- Hf5NbRu6 (Immm): r²SCAN energy above hull (E_hull) 18 meV atom⁻¹, E_coh 7.09 eV/atom, total density of states (TDOS) at E_F 0.35 per eV per atom, γ_band 10.0 mJ/(mol K²), crystallographic density D_x 13.24 g/cm3, ΔE_f with SOC -0.763 eV/atom
- pyrochlore Eu2Ir2O7: r²SCAN energy above hull (E_hull) 0.0 meV atom⁻¹, E_coh 5.50 eV/atom, total density of states (TDOS) at E_F 1.07 per eV per atom, γ_band 27.7 mJ/(mol K²), crystallographic density D_x 9.75 g/cm3, ΔE_f with SOC -2.038 eV/atom
- BaCu2MnBr8 (C2/m): r2SCAN+U+rVV10 energy above hull (E_hull) 103 meV atom⁻¹, total density of states (TDOS) at E_F 0.15 per eV per atom, γ_band 4.2 mJ/(mol K²), crystallographic density D_x 4.45 g/cm3
- Mg2MnNbN4 (P2/m): r²SCAN energy above hull (E_hull) 69 meV atom⁻¹, E_coh 5.04 eV/atom, total density of states (TDOS) at E_F 0.19 per eV per atom, γ_band 3.60 mJ/(mol K²), crystallographic density D_x 5.20 g/cm3
- ordered Zr0.75Ti0.25 (Imm2): r²SCAN energy above hull (E_hull) 61 meV atom⁻¹, E_coh 5.38 eV/atom, total density of states (TDOS) at E_F 0.93 per eV per atom, γ_band 2.19 mJ/(mol K²), crystallographic density D_x 6.07 g/cm3
- Mg2Si (P4/nmm): r²SCAN energy above hull (E_hull) 128 meV atom⁻¹, E_coh 2.77 eV/atom, total density of states (TDOS) at E_F 0.28 per eV per atom, γ_band 1.95 mJ/(mol K²), crystallographic density D_x 2.13 g/cm3 [observed: Mg2Si (cubic, Fm-3m): density 1.94 g/cm³ (298 K)]
- Y2Ru4Ge3P (P4mm): r²SCAN energy above hull (E_hull) 1 meV atom⁻¹, E_coh 5.68 eV/atom, total density of states (TDOS) at E_F 0.43 per eV per atom, γ_band 10.2 mJ/(mol K²), crystallographic density D_x 8.08 g/cm3
- Hf4Mn3Cu (Pmmm): r²SCAN energy above hull (E_hull) 134 meV atom⁻¹, E_coh 4.91 eV/atom, total density of states (TDOS) at E_F 1.05 per eV per atom, γ_band 19.84 mJ/(mol K²), crystallographic density D_x 11.33 g/cm3, ΔE_f with SOC -0.042 eV/atom
- Ba5SrIn6 (Immm): r²SCAN energy above hull (E_hull) 41 meV atom⁻¹, E_coh 2.73 eV/atom, total density of states (TDOS) at E_F 0.19 per eV per atom, γ_band 5.3 mJ/(mol K²), crystallographic density D_x 5.32 g/cm3
- Ta3WRu2 (Imma): r²SCAN energy above hull (E_hull) 9 meV atom⁻¹, E_coh 7.76 eV/atom, total density of states (TDOS) at E_F 0.55 per eV per atom, γ_band 7.80 mJ/(mol K²), crystallographic density D_x 16.03 g/cm3, ΔE_f with SOC -0.356 eV/atom
- LaAuSi2 (Cmcm): r²SCAN energy above hull (E_hull) 45 meV atom⁻¹, E_coh 4.87 eV/atom, total density of states (TDOS) at E_F 0.31 per eV per atom, γ_band 2.92 mJ/(mol K²), crystallographic density D_x 7.97 g/cm3, ΔE_f with SOC -0.709 eV/atom
- Fe2NiAu (P4mm): r²SCAN energy above hull (E_hull) 77 meV atom⁻¹, E_coh 4.33 eV/atom, total density of states (TDOS) at E_F 0.62 per eV per atom, γ_band 5.88 mJ/(mol K²), crystallographic density D_x 11.66 g/cm3, ΔE_f with SOC 0.007 eV/atom
- GdRu2Ge2 (I4/mmm): r²SCAN energy above hull (E_hull) 0.0 meV atom⁻¹, E_coh 5.56 eV/atom, total density of states (TDOS) at E_F 0.48 per eV per atom, γ_band 5.60 mJ/(mol K²), crystallographic density D_x 9.41 g/cm3
- Y5Ru3 (C2/m): r²SCAN energy above hull (E_hull) 43 meV atom⁻¹, E_coh 5.22 eV/atom, total density of states (TDOS) at E_F 0.57 per eV per atom, γ_band 10.80 mJ/(mol K²), crystallographic density D_x 6.52 g/cm3
- TiN (R3m): r²SCAN energy above hull (E_hull) 105 meV atom⁻¹, E_coh 6.57 eV/atom, total density of states (TDOS) at E_F 0.17 per eV per atom, γ_band 0.82 mJ/(mol K²), crystallographic density D_x 5.35 g/cm3 [observed: TiN (Fm-3m): cohesive energy 305 kcal/mol, or 6.61 eV per atom, Sommerfeld coefficient 2.5 mJ/(mol K²) (low-temperature specific heat); TiN (cubic, Fm-3m): density 5.4 g/cm³ (293 K)]
- ZrSbH (P-6m2): r²SCAN energy above hull (E_hull) 0.0 meV atom⁻¹, E_coh 4.27 eV/atom, total density of states (TDOS) at E_F 0.003 per eV per atom, γ_band 0.024 mJ/(mol K²), crystallographic density D_x 7.22 g/cm3, ΔE_f with SOC -0.747 eV/atom
- B2 YTl: r²SCAN energy above hull (E_hull) 30 meV atom⁻¹, E_coh 3.56 eV/atom, total density of states (TDOS) at E_F 0.69 per eV per atom, γ_band 3.26 mJ/(mol K²), crystallographic density D_x 9.00 g/cm3, ΔE_f with SOC -0.518 eV/atom
- Pd5Pt4Zn (Pmmm): r²SCAN energy above hull (E_hull) 35 meV atom⁻¹, E_coh 4.61 eV/atom, total density of states (TDOS) at E_F 1.37 per eV per atom, γ_band 32.3 mJ/(mol K²), crystallographic density D_x 15.36 g/cm3, ΔE_f with SOC -0.147 eV/atom
- TiNbVW (F-43m): r²SCAN energy above hull (E_hull) 73 meV atom⁻¹, E_coh 5.93 eV/atom, total density of states (TDOS) at E_F 0.87 per eV per atom, γ_band 8.20 mJ/(mol K²), crystallographic density D_x 9.60 g/cm3, ΔE_f with SOC 0.018 eV/atom
- MnPdAs (Pm): r²SCAN energy above hull (E_hull) 93 meV atom⁻¹, E_coh 3.76 eV/atom, total density of states (TDOS) at E_F 0.32 per eV per atom, γ_band 2.25 mJ/(mol K²), crystallographic density D_x 8.28 g/cm3
- Y2ZrIr2In3 (Amm2): r²SCAN energy above hull (E_hull) 64 meV atom⁻¹, E_coh 5.15 eV/atom, total density of states (TDOS) at E_F 0.53 per eV per atom, γ_band 10.00 mJ/(mol K²), crystallographic density D_x 9.42 g/cm3, ΔE_f with SOC -0.724 eV/atom
- Sr2P3 (Pnna): r²SCAN energy above hull (E_hull) 132 meV atom⁻¹, E_coh 3.71 eV/atom, total density of states (TDOS) at E_F 0.30 per eV per atom, γ_band 3.50 mJ/(mol K²), crystallographic density D_x 3.62 g/cm3
- Sr2CuZnGa2 (Ibam): r²SCAN energy above hull (E_hull) 47 meV atom⁻¹, E_coh 2.79 eV/atom, total density of states (TDOS) at E_F 0.52 per eV per atom, γ_band 7.38 mJ/(mol K²), crystallographic density D_x 5.15 g/cm3
- CaFeCoAs2 (I-4m2): r²SCAN energy above hull (E_hull) 98 meV atom⁻¹, E_coh 4.00 eV/atom, total density of states (TDOS) at E_F 0.49 per eV per atom, γ_band 5.70 mJ/(mol K²), crystallographic density D_x 5.74 g/cm3